DFT results

Compound; Symmetry; System; Method; Remark; Result
Zr3Ti2Si3B; P63/mcm; -; DFT-r2SCAN; -; ΔHf -0.9 eV atom⁻¹
InAlO3; Cm; -; PBE0@PBE; -; calculated smallest valence-to-conduction band gap at the same k-point 4.475 eV
ClLaMoO4; Pc, No. 7; -; DFT-r2SCAN; -; average volume per atom 16 Å^3/atom
H2N–Si–O–Si–CN dimer under +0.5% strain; -; -; Quantum ESPRESSO (PBE, equivalent core); -; "N 1s chemical shift -0.20 eV; Si 2p XPS shift of the left-hand atom 1.39 eV; Si 2p core-level shift of the right atom 1.61 eV"
MgAl2Se4; R-3m; -; DFT-PBE; -; average volume per atom 27 Å^3/atom
Zn3Se3·8H2O; P21, No. 4; -; DFT-r2SCAN; -; "crystallographic density Dx 2.83 g/cm³; energy relative to competing phases 23 meV atom⁻¹; cohesive energy (E_coh) 3.39 eV atom⁻¹"
10^20.18 cm⁻³ Zn-doped GaSb from growth at 700 °C and anion share 0.6; -; -; HSE (33% exact exchange) defect energies in mass action; -; "common logarithm of the number of holes per cubic centimeter 20.18; solute supersaturation Δμ -0.246 eV"
AsCrNb; Pnma, No. 62; -; DFT-PBE; -; ΔHf -0.4 eV atom⁻¹
AlSbO4; I41md; -; DFT-r2SCAN; -; "m*_DOS,e 0.33 m₀; minimum directional electron effective mass 0.30 m₀; electron effective mass in the heaviest direction 0.36 m₀; energy of the next band above the CBM at the same k-point, relative to the CBM 2.41 eV; m*_DOS,h 1.45 m₀; effective hole mass mh* along the direction of smallest mass 1.33 m₀"
LaNi3O4; Pm-3n, No. 223; -; DFT-PBE; -; ΔHf -1.5 eV atom⁻¹
NbO6Rb2V; C2221, No. 20; -; DFT-r2SCAN; -; ΔHf -2.6 eV atom⁻¹
Mg3O4Zn; Pm-3m, No. 221; -1% isotropic strain within the (001) plane; DFT-PBEsol; doubtful; orientationally averaged effective hole mass (harmonic average) 0.901 m₀
NaO6Si2Ti pyroxene; C2/c, No. 15; -; DFT-r2SCAN; the magnetic order is undecided; total magnetic moment per atom 0.1 Bohr magnetons per atom
InSe; Pnnm, No. 58; -; r²SCAN+rVV10; -; heavier-carrier mean m* 0.38 m₀
NaSnF3; P63mc; -; DFT-PBEsol; -; calculated band gap Eg 4.2 eV
As2PdRuSe2; P21/c, No. 14; -; r²SCAN+rVV10; -; ΔHf -0.4 eV atom⁻¹